Calculated properties

orthorhombic AgInS2, 300 K by r2SCAN meta-GGA => κL along a in a single 100 nm grain 0.62 W/m·K, intragranular κ_lat along the b axis (grain size 100 nm) 0.62 W/m·K, κL along c in a single 100 nm grain 0.73 W/m·K
Ca3AlN in Pm-3m by r2SCAN meta-GGA => L* 55, color coordinate a* 10, CIE b* 7, C* 12
AgMnO2 in C2/m, ε_biax = -1% in the (100) plane by DFT (PBEsol) (remark: not the ground state) => lowest optical phonon frequency at Γ (imaginary shown as negative) 79.09 cm⁻¹
monoclinic B2S3 in P21/c by DFT (PBE) (remark: it relaxed far from the starting structure) => formation energy per atom -0.43 eV/atom [measured: formation enthalpy -60.3 kcal/mol (298.15 K, crystalline)]
FeRh2Pt in I-4m2 by r2SCAN meta-GGA => Drude plasma frequency 4.53 eV, rms electron group velocity at EF 3.33 ×10⁵ m/s, interconnect figure of merit ρλ 9.55 ×10⁻¹⁶ Ω m², smallest intraband plasma frequency 4.29 eV, largest principal value of ωp 4.64 eV, figure of merit ρλ along the optimal transport axis 9.34 ×10⁻¹⁶ Ω m²
YBi(PO4)2 in I-4m2, electron carriers by r2SCAN+SOC => maximum PF/τ at 300 K 12 ×10¹⁰ W/(m K² s), maximum PF/τ at 600 K 27 ×10¹⁰ W/(m K² s), maximum PF/τ at 900 K 34 ×10¹⁰ W/(m K² s)
Hf2ZrN in C2221 by r2SCAN meta-GGA => ρ_calc 10.85 g/cm3, formation energy with respect to competing phases 1 meV per atom, atomization energy per atom 6.85 eV/atom, density of states at the Fermi level 0.29 per eV per atom
SrSn2Se3 in Immm by r2SCAN+rVV10 => effective mass of electrons 0.17 m₀
PdPoBr2 in P2_1/m by r2SCAN+rVV10 => energy above hull (E_hull) 0.0 meV per atom, atomization energy per atom 2.92 eV/atom, ρ_calc 7.27 g/cm3, DFT+SOC formation energy -0.413 eV/atom
TlCuPaSe3 in Cmcm by r2SCAN+rVV10 => maximum sphere-projected spin moment 0.97 Bohr magnetons
SnMoSe4 in Cm by SCAN+rVV10 => DOS near EF (about ±0.2 eV) 0.421 states/eV per atom
NaCr3Se5 in Cmcm by r2SCAN meta-GGA => ρ_calc 5.21 g/cm3, formation energy with respect to competing phases 99 meV per atom, atomization energy per atom 3.54 eV/atom, density of states at the Fermi level 0.26 per eV per atom